Calculated properties

Compound, Symmetry, System, Method, Result, measured
orthorhombic CaTi₂O₅, "Pbam, no. 55", -, r²SCAN, vibrational contribution to the entropy at 50 K 5.6 J/(mol K); vibrational contribution to the entropy at 100 K 27.2 J/(mol K); vibrational contribution to the entropy at 200 K 85.6 J/(mol K); vibrational contribution to the entropy at 298 K 139.2 J/(mol K); vibrational contribution to the entropy at 600 K 257.6 J/(mol K); vibrational contribution to the entropy at 1000 K 354.4 J/(mol K), -
AlB2-type manganese diboride (MnB2), -, -, r²SCAN, C_v(50 K) 3.3 J/(mol K); C_v(100 K) 14.7 J/(mol K); C_v(200 K) 34.2 J/(mol K); C_v(298 K) 47.7 J/(mol K); C_v(600 K) 65.4 J/(mol K); C_v(1000 K) 71.1 J/(mol K), "heat capacity = 53.6 J/(mol K) (hexagonal, 298.15 K)"
Ni5Cu, P4/mmm, "(110) surface, 3.5 Å film", PBEsol+DMFT, Sommerfeld coefficient 167.70 mJ/(mol K²), -
orthorhombic NbV₃Mo₂Si₂, "Pmm2, no. 25", -, PBEsol+DMFT, Sommerfeld coefficient 14.000 mJ/(mol K²), -